Computed values

We ran DFT (r2SCAN) on LuUCu4Si4 (space group P4/mmm) and found that its states at the Fermi level per eV per atom of its element (Lu 5d) is 0.35, its states at the Fermi level per eV per atom of its element (Lu 4f) is 0.001, its states at the Fermi level per eV per atom of its element (U 6d) is 0.28, its states at the Fermi level per eV per atom of its element (U 5f) is 1.40, its states at the Fermi level per eV per atom of its element (Cu 3d) is 0.062 and its states at the Fermi level per eV per atom of its element (Si 3p) is 0.16.
When Cs2Cu2HfTe4 (space group C222) is calculated with hybrid DFT (HSE06), the calculated band gap is 1.98 eV.
When ZrTiVS6 (space group P3m1) (on the lattice of ZrTiSnS6) is calculated with rVV10, the lowest optical phonon at the zone centre (negative if imaginary) is -191.2 cm⁻¹.
When CaIrCoSi$_2$ (space group I$\bar{4}$m2, #119) is calculated with DFT (LDA), the density of states within about 0.2 eV of the Fermi level is 0.341 states/eV per atom.
We ran DFT (r2SCAN) on Ni (space group P63/mmc) and found that its states at the Fermi level is 1.30 per eV per atom.
We ran hybrid DFT (HSE06) on SrMgPdSi$_2$ (space group F222, #22) and found that its volume is 19.7 Å³ per atom.
When LuCuZrS$_4$ (space group Imma, #74) is calculated with hybrid DFT (HSE06), the calculated least direct gap is 0.76 eV, the calculated band gap with spin-orbit coupling is 0.75 eV and the calculated least direct gap with spin-orbit coupling is 0.75 eV.
When CrMn$_2$As$_4$ (space group C2/m, #12) is calculated with r²SCAN + SOC, the spin magnetisation is 0.78 T.
When Cl on O's site in C19H13BrO3S (space group P-1) (site 2i at 0.25 0.84 0.4, in equilibrium with the phases into which the crystal would decompose) is calculated with r²SCAN+rVV10 with HSE06 band edges, the formation energy with Fermi level at valence band top (charge +1) is 1.25 eV, the formation energy with Fermi level at valence band top (charge 0) is 1.78 eV and the formation energy with Fermi level at valence band top (charge -1) is 3.32 eV.
When Ga$_\text{Sn}$ (next to 6 S) in ZrSnS$_2$Te$_2$ (space group P3m1, #156) (1/8 substitution) is calculated with MS-PBEl (remark: doubtful: it includes the strain energy of another functional's geometry), the substitution energy is 0.13 eV.
We ran r²SCAN+rVV10 on GaBi (space group P4/nmm, #129) and found that its absorption of a small sphere in water (400 to 700 nm) is 8.7 μm²/μm³ and its absorption of a small sphere in water (700 to 1350 nm) is 2.3 μm²/μm³.
When CsCeMnO$_3$ (space group Cmcm, #63) is calculated with r²SCAN+U, the elastic constant (C11) is 133 GPa, the elastic constant (C12) is 18.3 GPa, the elastic constant (C13) is 39.6 GPa, the elastic constant (C22) is 50.1 GPa, the elastic constant (C23) is 21.9 GPa and the elastic constant (C33) is 90.8 GPa.